Calculated properties

Task: estimate the r2SCAN, Reuss's bound at 300 K result for ordered Hf0.25Ti0.75N (space group Pm-3m).
Answer: r2SCAN-calculated K_Reuss at 300 K 274.1 GPa

Task: estimate the PBEsol result for Dy3MgThS7 (space group Cm).
Answer: elastic shear modulus 38 GPa and E 100 GPa

Q: What does r2SCAN give for NbPt5Cu (space group P4/mmm)?
A: The bare plasma frequency ωpl is 4.30 eV, the RMS Fermi velocity is 3.49 ×10⁵ m/s, the ρλ is 11.0 ×10⁻¹⁶ Ω m², the minimum plasma energy ħω_p is 3.67 eV, the ħω_p (max) is 4.59 eV and the product of resistivity and electron mean free path along the most favourable axis is 9.82 ×10⁻¹⁶ Ω m².

Task: estimate the r2SCAN result for Y2Mn4Al3C3 (space group C2/c).
Answer: DOS at the Fermi level 0.49 per eV per atom

Task: estimate the r2SCAN result for Y2Pt4InSi3 (space group P-4m2).
Answer: E_f -1.06 eV per atom

Q: What does r2SCAN+rVV10 give for BaGeTe2 (space group C2/c)?
A: The minimum germanium–tellurium bond distance d_min is 2.76 angstrom and the minimum barium–tellurium bond distance d_min is 3.42 angstrom.

Q: What does r2SCAN+U give for YAcPuO6 (space group P-31c)?
A: The spin splitting between the valence band edges is 0.83 eV and the spin splitting between the conduction band edges is 0.70 eV.

Q: What does r2SCAN give for Fe2(TeO3)3 (space group Pnma)?
A: The bulk modulus B0 is 70 GPa.

Task: estimate the r2SCAN result for SrAl2SiO3N2 (space group P212121).
Answer: energy separation ΔE to the next valence band 0.00 eV

Q: What does r2SCAN+U give for Y2MnF8 (space group C2/m)?
A: The Vzz at the Y nucleus is 5.78 ×10²¹ V/m², the quadrupole asymmetry parameter for yttrium is 0.40, the Vzz at the Mn nucleus is 4.94 ×10²¹ V/m², the quadrupole asymmetry parameter for manganese is 0.15, the abs(CQ) for Mn is 39.4 MHz and the highest ν_NQR(Mn) is 11.8 MHz.

Task: estimate the HSE06 result for LaCr3Ti4O12 (space group Im-3).
Answer: largest sphere-integrated Cr moment magnitude 3.12 μB and largest sphere-integrated Ti moment magnitude 0.21 μB

Task: estimate the r2SCAN+rVV10 result for LuSBr (space group Pmmn) (at 300 K).
Answer: median MFP of heat-carrying phonons 27 nm, median group velocity of heat-carrying phonons 1.8 km s⁻¹ and median lifetime of the phonons responsible for heat conduction 16 ps

Q: What does HSE06 give for a Ta-on-La substitution (TaLa) in LaAlO3 glass (remark: this method missed its lab check; a learned potential made the glass; only 3 of 6 sites gave a value)?
A: The SD of vertical charge transition level from E_VBM across defect sites (q: +2 → +1) is 0.21 eV and the SD of vertical charge transition level from E_VBM across defect sites (q: +1 → 0) is 0.26 eV.

Q: What does r2SCAN give for Nb3Cr8Al (space group R3m)?
A: The closest Cr–Cr contact distance is 2.41 angstrom, the minimum niobium–chromium bond distance d_min is 2.80 angstrom and the minimum chromium–aluminum bond distance d_min is 2.82 angstrom.

Task: estimate the PET-OMat-S+D3(BJ) (machine-learned potential) result for S substituting for I (site 2 of 3) in Ti2BrI5 (space group Amm2) (1 in 20).
Answer: substitution energy -0.09 eV

Q: What does HSE06 with spin–orbit coupling give for electron transport in Na2HPO4 (space group P21/c)?
A: The max. power factor/τ (T = 300 K) is 3.0 ×10¹⁰ W/(m K² s), the max. power factor/τ (T = 600 K) is 8.3 ×10¹⁰ W/(m K² s) and the max. power factor/τ (T = 900 K) is 15 ×10¹⁰ W/(m K² s).

Q: What does r2SCAN+rVV10 give for KCrP2Se5S2 (space group C2)?
A: The valence-band separation Ev1 − Ev2 within the VBM spin channel is 0.06 eV.

Q: What does PBEsol give for ZrNbN2 (space group P4/mmm) (+1.12% shear deformation between [110] and [001])?
A: The lowest zone-centre optic mode frequency (negative when imaginary) is 160.6 cm^-1.

Q: What does r2SCAN give for BaVN3 (space group P21/m)?
A: The DOS at the Fermi level is 0.044 per eV per atom.

Task: estimate the r2SCAN with spin–orbit coupling result for holes in YSc2In3Se6 (space group C2/m) (remark: The undoped crystal's own electrons and holes change the coefficient by 10 μV/K or more up to 10¹⁸ per cm³ at 600 K and up to 10¹⁹ at 900 K, and the second set's often at heavier doping and lower temperature too. Those values hang on the gap, and on giving electrons and holes the same relaxation time. r2SCAN usually makes a gap too narrow).
Answer: max. power factor/τ (T = 300 K) 2.4 ×10¹⁰ W/(m K² s), max. power factor/τ (T = 600 K) 6.4 ×10¹⁰ W/(m K² s) and max. power factor/τ (T = 900 K) 11 ×10¹⁰ W/(m K² s)

Q: What does r2SCAN give for MnPtGe (space group Pnma)?
A: The avg. Bader vol. (Mn) is 11.9 Å³, the avg. Bader vol. (Pt) is 21.9 Å³ and the avg. Bader vol. (Ge) is 14.7 Å³.

Task: estimate the HSE06 result for Bi3SbS6 (space group P21/m).
Answer: mean atomic volume 27.1 A^3/atom

Task: estimate the r2SCAN result for Mn3Rh (space group Immm).
Answer: R at λ = 450 nm 53 %, R at λ = 550 nm 58 %, R at λ = 633 nm 58 % and R at λ = 650 nm 58 %

Q: What does r2SCAN give for Sc4PdGa2Al (space group R-3m)?
A: The Vzz at the Pd nucleus is 2.56 ×10²¹ V/m², the quadrupole asymmetry parameter for palladium is 0.00, the abs(CQ) for Pd is 40.8 MHz, the highest ν_NQR(Pd) is 12.3 MHz, the Vzz at the Ga nucleus is 0.21 ×10²¹ V/m² and the quadrupole asymmetry parameter for gallium is 0.00.